{"compound": "a-Si₀.₇Al₀.₃O₁.₂₁N₀.₄₃", "method": "r2SCAN+rVV10", "remark": "a learned potential made the glass", "specific heat capacity in the harmonic approximation at 100 K [J/(g K)]": 0.224, "specific heat capacity in the harmonic approximation at 150 K [J/(g K)]": 0.382, "specific heat capacity in the harmonic approximation at 200 K [J/(g K)]": 0.520, "specific heat capacity in the harmonic approximation at 250 K [J/(g K)]": 0.638, "specific heat capacity in the harmonic approximation at 300 K [J/(g K)]": 0.735, "specific heat capacity in the harmonic approximation at 400 K [J/(g K)]": 0.882}
{"compound": "BaIrO3", "space_group": "P63mc", "method": "r²SCAN", "T_lum (film thickness 10 nm) [%]": 95, "hyperbolic window width [eV]": 1.15, "interband ε2 averaged over 800–2500 nm": 0.14}
{"compound": "wurtzite GaN", "system": "vacancy-assisted diffusion of substitutional As on N sites, +1 charge state", "method": "HSE06", "remark": "this method missed its lab check", "migration barrier in all three dimensions [eV]": 4.57}
{"compound": "CdSn2Se2Te", "space_group": "P3m1", "system": "+1.5% biaxial strain in the (0001) plane", "method": "PBEsol", "density of states N(E) averaged over approximately EF ± 0.2 eV [states/eV per atom]": 0.051, "strain energy Es [meV/atom]": 2.429, "mean biaxial stress (tension positive) [GPa]": 1.038}
{"compound": "(C6H8N2)(C6Br2F4)", "space_group": "P-1", "method": "r2SCAN+rVV10", "B/G": 2.46, "longitudinal wave velocity [km/s]": 3.17, "transverse speed of sound [km/s]": 1.63, "Debye-averaged speed of sound [km/s]": 1.83, "Debye temperature TD [K]": 241, "minimum lattice thermal conductivity [W/(m K)]": 0.70}
{"compound": "ordered Cd₀.₈Zn₀.₂Se", "space_group": "R3m", "method": "r2SCAN+rVV10 and r2SCAN", "electron Fröhlich coupling constant": 0.373, "polaronic binding energy of a conduction electron [meV]": 9.8, "effective mass of the electron polaron [m₀]": 0.10, "αh": 0.928, "Eb (hole polaron) [meV]": 25, "mean longitudinal optical phonon energy [meV]": 26}
{"compound": "Cl₇SeZr₃", "space_group": "P3m1", "method": "r2SCAN+rVV10", "conduction-band effective mass [m₀]": 8.70}
{"compound": "Ge3TeSe2", "space_group": "P3m1", "method": "r2SCAN+rVV10", "mean atomic volume [Å³/atom]": 24}